DFT results

Crystal	Space group	Theory	Result
tetragonal La₂MgNSn	No. 123	r2SCAN	mean interband ε2 from 800 to 2500 nm 11
orthorhombic AsPdS	No. 29	r2SCAN	permittivity at 633 nm (ε1) 3.4; permittivity at 633 nm (ε2) 19